Calculated properties

crystal & symmetry & theory & mean surface energy γ of the equilibrium morphology (slabs relaxed by ML force field, not by DFT) [J/m2] & area fraction of the dominant facet family in the Wulff shape (MLIP-relaxed slabs, no DFT relaxation) [%] & equilibrium crystal shape (ECS) flatness (slabs relaxed by ML potential, not DFT) & Wulff shape elongation (MLIP-relaxed slabs, no DFT relaxation) & sphericity of the equilibrium crystal shape from slabs relaxed with a machine-learning potential rather than DFT \\
\hline
Gd3Al5O12 & Ia-3d & a learned potential, on slabs that it relaxed and DFT didn't & 2.01 & 61 & 1 & 1 & 0.96 \\